Calculated properties

With r2SCAN, we obtain for rhombohedral In3TlNa4O8 (R-3m, rhombohedral) an electron effective mass mn* (density of states) of 0.30 m_0, an effective DOS Nc (T = 300 K) of 4.1e+18 cm^-3, an energy separation to the next conduction band of 2.83 eV, an effective hole mass of 4.2 m_0, a density of states effective mass of holes of 13 m_0 and an effective density of states at the valence band edge at 300 K of 1.2e+21 cm^-3.
Calculations on the (310) surface of Mg14CdZnO16 (P4/mmm) with r2SCAN yield a surface energy γ of 1.35 J m⁻².
Calculations on molybdenum at the tungsten position (Mo_{W}) in hexagonal WS2 (P-6m2, hexagonal) (Wyckoff position 2h (1/3, 2/3, 0.32), at the chemical potential limit that most favours the defect) with r²SCAN+rVV10 with HSE06 band edges (remark: further charges may be stable) yield a formation energy with the Fermi level at midgap of -0.01 eV.
Calculations on amorphous Si-Al-Zr-O (cation ratio Si:Al:Zr = 45:41:14) with r²SCAN+rVV10 (remark: a learned potential made the glass) yield a harmonic lattice specific heat CV at 500 K of 0.871 J/g·K and a harmonic lattice specific heat CV at 600 K of 0.921 J/g·K.